Simulation summary

1. Ti2Co3Ni3 (P-6m2), interstitial H: DFT (r2SCAN) binding energy of a single interstitial H atom 0.17 eV, volume change on inserting one H atom 2.1 Å³, change in total cell magnetisation on addition of one hydrogen atom -0.71 Bohr magnetons, net moment loss −ΔM on addition of one H atom 0.71 Bohr magnetons
2. TlFe(BO3)2 (R-3, no. 148): hybrid DFT (HSE06) calculated Eg 3.37 eV
3. Sr2ZnSbP (P21/m, no. 11): r²SCAN+SOC (remark: The undoped crystal's own electrons and holes change the coefficient by 10 μV/K or more up to 10¹⁸ per cm³ at 900 K, and the second set's often at heavier doping and lower temperature too. Those values hang on the gap, and on giving electrons and holes the same relaxation time. r2SCAN usually makes a gap too narrow. HSE06 gives these bands a gap of 0.97 eV) conductivity-to-relaxation-time ratio (undoped, most conductive direction, 600 K) 0.023 ×10¹⁸ per Ω m s, conductivity-to-relaxation-time ratio (undoped, most conductive direction, 900 K) 0.35 ×10¹⁸ per Ω m s, σ/τ (no doping, second principal direction, T = 600 K) 0.0057 ×10¹⁸ per Ω m s, σ/τ (no doping, second principal direction, T = 900 K) 0.085 ×10¹⁸ per Ω m s, lowest principal conductivity over scattering time at 600 K without doping 0.0048 ×10¹⁸ per Ω m s, lowest principal conductivity over scattering time at 900 K without doping 0.068 ×10¹⁸ per Ω m s
4. Zr5Al2C3 (R-3m, no. 166): vdW-DF-C09 (remark: doubtful) DOS within ~0.2 eV of EF 0.294 states/eV per atom
5. silver cyanide (R3m, no. 160), -1% biaxial strain in the (11-20) plane: PET-OMAD-S+D3(BJ) (machine-learned potential) (remark: doubtful: it relaxed to a cell whose proportions differ from the given one's by over 8%) strain energy 2.570 meV/atom, mean in-plane normal stress in the tension-positive convention -2.725 GPa
6. BaSm2Se4 (Pnma): r²SCAN+rVV10 (remark: 4f moments left out) net spin moment 0.00 μB/atom
7. Y2CuGa (Fm-3m, no. 225): DFT (r2SCAN) DOS within ~0.2 eV of EF 0.612 states/eV per atom, average Fermi velocity 3.191 10⁵ m/s, ħω_p (directional average) 3.201 eV, direction-averaged ρλ 19.00 10⁻¹⁶ Ω m²
8. C28H40NiO2P2 (P-1): r²SCAN+rVV10 pressure derivative of the band gap 43.9 meV/GPa, calculated band-gap deformation potential dE_g/d ln V -0.41 eV, calculated V(∂Eg^dir/∂V) -0.38 eV, hydrostatic bulk modulus 9.3 GPa